Simulation summary

We ran hybrid DFT (HSE06) on ordered TiI0.5Br1.5 (Pmn2_1) and found that its calculated minimum vertical gap between the valence and conduction bands is 2.74 eV and its calculated band gap in the presence of spin-orbit coupling is 2.55 eV.

We ran hybrid DFT (HSE06) on SrMg2V2O8 (I4_1cd) and found that its electronic contribution to the dielectric constant is 3.43, its refractive index n is 1.85, its linear birefringence is 0.036, its reflectivity below the band gap is 0.089 and its electronic polarisability is 16.9 Å³ per formula unit.